ThPdPb (F-43m) was studied in r2SCAN meta-GGA, where its magnetic moment equals 0.00 μB per atom.
Within r²SCAN+U, SnVF6 (R-3) is found to have a magnetic moment of 0.00 μB per atom.
KAuTe (P6$_3$/mmc, no. 194) was studied in HSE06+D3, where its magnetic moment equals 0.00 μB per atom.
Within HSE06 hybrid DFT, GaPN$_2$ (Cc, no. 9) is found to have a magnetic moment of 0.00 μB per atom.
Ba2SrSi6 (P-3m1) was studied in DFT (PBE), where its magnetic moment equals 0.00 μB per atom.
Within r²SCAN+rVV10, ordered HgMo$_2$Te$_{1.5}$Se$_{2.5}$ (Pm, no. 6) is found to have a magnetic moment of 0.00 μB per atom.
TaSeS (Pm, no. 6) was studied in r2SCAN meta-GGA, where its magnetic moment equals 0.00 μB per atom.
copper(I) iodide (Fm$\bar{3}$m, no. 225) was studied in r2SCAN meta-GGA, where its magnetic moment equals 0.00 μB per atom.
Within r²SCAN+U, AgCrF5 (C2/c) (remark: the magnetic order is undecided) is found to have a magnetic moment of 0.29 μB per atom.
MnCrS$_2$ (R$\bar{3}$m, no. 166) was studied in r2SCAN meta-GGA, where its magnetic moment equals 0.00 μB per atom.
UOsSi (P6$_3$/mmc, no. 194) was studied in r2SCAN meta-GGA, where its magnetic moment equals 0.00 μB per atom.
K2CO3 (P-62m) was studied in r2SCAN meta-GGA, where its magnetic moment equals 0.00 μB per atom.
Within r²SCAN+rVV10, NaOsO$_3$ (R$\bar{3}$, no. 148) is found to have a magnetic moment of 0.00 μB per atom.
Within r²SCAN+rVV10, LiCu$_5$Be(BF$_4$)F$_{12}$ (P1, no. 1) (remark: the magnetic order is undecided) is found to have a magnetic moment of 0.04 μB per atom.
Within r2SCAN meta-GGA, Cr$_2$SnS$_4$ (P2/m, no. 10) is found to have a magnetic moment of 0.86 μB per atom.
Within r²SCAN+rVV10, CsRbK2Pt2 (P-3m1) is found to have a magnetic moment of 0.00 μB per atom.